First-principles data

crystal & space group & system & theory & remark & result \\
\hline
MoSeS/PtTeS vdW heterojunction & - & - & r2SCAN+rVV10 with HSE06 band edges & - & Ec(MoSeS) - Ec(PtTeS) 0.841 eV \\
trigonal KGaGeO4 & P31c, trigonal & - & r²SCAN & - & energy above hull (E_hull) 0.0 meV/atom; cohesive energy (E_coh) 4.71 eV per atom; mass density 3.69 g/cm^3 \\
cubic CuBC4N4 (copper(I) tetracyanoborate) & P-43m, cubic & - & r²SCAN & - & vibrational Helmholtz energy A_vib at 50 K 115 meV/atom; vibrational Helmholtz energy A_vib at 100 K 113 meV/atom; vibrational Helmholtz energy A_vib at 200 K 102 meV/atom; vibrational Helmholtz energy A_vib at 298 K 85 meV/atom; vibrational Helmholtz energy A_vib at 600 K 1 meV/atom; vibrational Helmholtz energy A_vib at 1000 K -158 meV/atom \\
C16H17IO3 & P-1 & - & HSE & - & calculated energy band gap 4.31 eV \\
rhombohedral InSbO2 & R-3m, rhombohedral & - & r²SCAN & - & lowest optical phonon frequency at Γ (imaginary shown as negative) 74.27 cm^-1 \\
Sc5CoIn4 & P4/mmm & - & r²SCAN & - & imaginary part of the interband dielectric function at 0.5 eV 41; imaginary part of the interband dielectric function at 0.75 eV 32; imaginary part of the interband dielectric function at 1 eV 25; imaginary part of the interband dielectric function at 1.25 eV 20; imaginary part of the interband dielectric function at 1.5 eV 16; imaginary part of the interband dielectric function at 2 eV 16 \\
orthorhombic BaGeC & Cmcm, orthorhombic & - & r2SCAN, for its lowest face & - & surface energy γ 0.26 J/m²; work function 2.52 eV \\
hexagonal KGaGe & P63/mmc, hexagonal & in the KGaSi lattice & PET-MAD-S 1.6+D3(BJ) (machine-learned potential) & without LO-TO splitting & maximum zone-center phonon frequency (no LO-TO splitting) 299 cm^-1 \\
orthorhombic NbCr2Si6 & C222, orthorhombic & - & r²SCAN & - & absolute value of eQV_zz/h at the chromium nucleus 7.66 MHz; highest nuclear quadrupole resonance frequency of chromium 4.13 MHz \\
trigonal HgSnS & P3m1, trigonal & - & r2SCAN+rVV10 shifted to the HSE06 gap & - & calculated excess of the optical onset over the energy gap 0.89 eV; direct absorption onset at α = 10 μm⁻¹ 1.78 eV; coefficient of direct absorption for 589 nm light 22 per μm; photovoltaic efficiency limit of a 0.5 μm film from direct optical transitions 9.3 % \\
Y4CuZn2Al & R-3m & - & r²SCAN & - & V/N 22.4 Å³ per atom \\
Pr4Mn2As5 & P-3m1 & - & r²SCAN & - & incompressibility 73 GPa \\
orthorhombic Sc4GeSiC & Cmcm, orthorhombic & - & r²SCAN & - & shortest Sc–C distance 2.16 Å; shortest Sc–Ge distance 2.78 Å; shortest Sc–Si distance 2.79 Å \\
tetragonal PdGa4Al & I4/mcm, tetragonal & - & r²SCAN & - & ħω_p (intraband, unscreened) 4.65 eV; lowest unscreened intraband plasma energy over electric-field directions 3.48 eV; position of the lowest plasmon resonance 15.00 eV; negative of the ratio of the real to the imaginary part of the permittivity at 633 nm 0.23; αs (opaque sample) 30 %; visible light transmittance of a 10 nm film 9 % \\
tetragonal MgYCu2 & P4/mmm, tetragonal & - & DFT-LDA & - & V/N 17.0 Å³ per atom \\
RbInVCl6 & P-31c & - & HSE & - & calculated minimum direct energy gap 2.96 eV \\